DFT results

compound & symmetry & system & functional & remark & result & experiment \\
\hline
Mn$_5$As & Cmmm & using the Co$_5$As cell parameters & GGA-PBEsol & doubtful & lowest zone-centre optic mode frequency (negative when imaginary) 151.8 cm-1 & - \\
SnTe & P6$_3$/mmc & - & r2SCAN+rVV10 & - & calculated energy band gap 0.00 eV & SnTe (Fm-3m): band gap 0.3 eV (0 K) \\
Cu$_2$HgSnS$_4$ & I$\bar{4}$2m & Sn 3d core electrons, reference: white tin, in space group 141 & r²SCAN & - & XPS binding energy referenced to E$_F$ 486.17 eV; core-electron binding energy shift (ΔCEBE) 1.27 eV; initial-state component of the XPS chemical shift 0.83 eV; screening contribution to the core-level shift 0.44 eV & - \\
CoTh$_2$Br$_2$ & C2/m & - & r2SCAN+rVV10 & - & free-carrier plasma frequency 2.36 eV; Fermi velocity v$_F$ (rms) 3.53 ×10⁵ m/s; electrical resistivity times electron MFP 32.8 ×10⁻¹⁶ Ω m²; plasma frequency along the direction where it is lowest 0.22 eV; plasma frequency along the direction where it is highest 2.93 eV; ρλ along the most favorable axis 20.5 ×10⁻¹⁶ Ω m² & - \\
PdSb$_2$(110) covered by Zr$_3$AlN(010) & - & - & r2SCAN+rVV10 & - & separation work 3.59 J m⁻²; shortest interatomic distance across the interface 2.70 Å; work function of Zr$_3$AlN minus that of PdSb$_2$ -0.55 eV & - \\
Y$_2$H$_2$TeSe & P$\bar{3}$m1 & - & r2SCAN shifted to the HSE06 gap & - & calculated blueshift of the absorption onset from the bandgap 0.06 eV; photon energy at which the direct absorption coefficient reaches 10 μm⁻¹ 2.93 eV; α$_{direct}$ at λ = 589 nm 0.00 per μm; ideal solar cell efficiency η (thickness L = 0.5 μm, direct absorption) 12.8 % & - \\
CaAg2NiF6 & Pmmn & - & r2SCAN+U & - & calculated smallest direct band-gap energy E$_g$,dir 2.55 eV & - \\
Ba2PdScO6 & Fm-3m & - & HSE06 & - & calculated spin-resolved band gap (one channel) 3.34 eV & - \\
RhAsTe & Pca2$_1$ & (010) face, slab thickness = 12.3 Å & HSE06 & - & surface electron affinity (EA) 4.43 eV & - \\
MgCdMn$_2$Te$_4$ & R3m & - & PBEsol+DMFT & not the ground state & maximum long-time d-shell magnetic moment in the paramagnetic phase 4.833 Bohr magnetons; maximum instantaneous local moment of a d shell 4.850 Bohr magnetons & - \\
Sr$_6$Ge & P4/nmm & - & r²SCAN & the magnetic order is undecided & maximum local magnetic moment 0.08 Bohr magnetons; magnetic polarization J 0.00 T; Fermi-level spin polarization magnitude 3 % & - \\
Pd$_8$GaSn$_2$ & Immm & - & r²SCAN & - & total DOS at the Fermi energy calculated with SOC 0.36 per eV per atom & - \\
clinopyroxene MgGeO$_3$ & - & nitrogen dopant on an oxygen site, site (0.14, 0.43, 0.6), multiplicity 8, Wyckoff letter f & r2SCAN with HSE06 band edges & - & ZPL position for electron capture by a center of charge 0 2.36 eV; relaxation energy for electron capture in charge state 0 1.17 eV; average phonon energy ⟨ħω⟩ for electron trapping at a defect of charge 0 66 meV; lower limit of the Huang-Rhys parameter for electron capture at q = 0 17.8; classical nonradiative multiphonon (NMP) barrier for electron capture in charge state 0 0.30 eV; PL peak position for radiative electron capture by the 0 charge state 1.19 eV & - \\
NbCo$_3$ & Pmmn & - & GGA-PBEsol & - & density of states N(E) averaged over approximately E$_F$ ± 0.2 eV 1.262 states/eV per atom; highest spin moment of any atom 0.622 Bohr magnetons & - \\
thiourea (CH$_4$N$_2$S) & Pnma & - & HSE06+D3 & - & calculated energy band gap 4.61 eV & - \\
Ba2SrZn9 & R-3m & - & r²SCAN & - & volume 22.4 Å3/atom & - \\
Pr$_2$MoB$_2$O$_9$ & P$\bar{1}$ & fluorine dopant on an oxygen site, Wyck. 2i, x/a = 0.36, y/b = 0.06, z/c = 0.38 & r2SCAN with HSE06 band edges & further charges may be stable & emission linewidth at 300 K for hole capture by the 0 charge state 0.71 eV & - \\
Sc2VCo2 & C2/c & - & r²SCAN & - & absolute value of the nuclear quadrupole coupling constant of vanadium 3.86 MHz; highest V NQR frequency 0.820 MHz; V$_{zz}$(Co) -1.52 ×10²¹ V/m²; (V$_{xx}$ − V$_{yy}$)/V$_{zz}$ at the Co site 0.92; absolute value of the nuclear quadrupole coupling constant of cobalt 15.5 MHz; highest Co NQR frequency 3.01 MHz & - \\
Gd$_3$(BO$_3$)$_2$F$_3$ & C2/c & - & HSE06 & - & calculated smallest direct band-gap energy E$_g$,dir 7.42 eV & - \\
K$_3$Ca$_2$OsO$_6$ & C2/m & - & r²SCAN & - & CBM effective mass 9.10 m_e & - \\
MoCoSr2O6 & P-1 & - & r2SCAN+U & - & ΔE to next VB (same spin) 0.02 eV & - \\
α-KHF$_2$ & I4/mcm & copper in an interstitial position, growth conditions giving the lowest defect formation energy & r2SCAN with HSE06 band edges & - & energy of formation for net charge +3 with the electron chemical potential at the VBM -5.69 eV; energy of formation for net charge +2 with the electron chemical potential at the VBM -5.81 eV; energy of formation for net charge +1 with the electron chemical potential at the VBM -2.33 eV; energy of formation for net charge 0 with the electron chemical potential at the VBM 4.94 eV; energy of formation for net charge -1 with the electron chemical potential at the VBM 12.29 eV & - \\
Cs$_2$NbIBr$_5$ & I4mm & - & HSE06 & - & calculated energy band gap 1.20 eV & - \\
BaPt4Ga2 & P42/mnm & - & r²SCAN & - & number of electrons in occupied 4p states per Ga atom 2.2; band center ε_4p − E$_F$ of occupied Ga states -3.79 eV & - \\